Computed values

Calculations on LaCuOTe (lanthanum copper oxytelluride) (space group P4/nmm, tetragonal) with DFT (PBEsol) yield a volume of the unit cell of 156.9 Å³, a number of atoms in the cell of 8 and a volume per atom of 19.61 Å³.

Calculations on SrYO₂Cl (space group Cmcm, orthorhombic) with r2SCAN+rVV10 yield a volume of the unit cell of 401.6 Å³ and a number of formula units Z of 4.